Computed values

| crystal | space group | theory | result |
|---|---|---|---|
| Hf3S4 | C2/m, no. 12 | DFT-PBEsol | unit cell volume (14 atoms) 264.9 Å³ |
| Sr2TaN3 | C2/c, no. 15 | DFT (r2SCAN) | unit cell volume (Z = 8) 853.9 Å³; volume per atom 17.79 Å³ |
| GaAl3N3As | R3m | LAK | unit cell volume (hexagonal axes, Z = 3) 321.5 Å³ |
| Bi5Se8 | F-43m, no. 216 | r2SCAN+rVV10 | unit cell volume 1718 Å³; number of atoms in the cell 52 |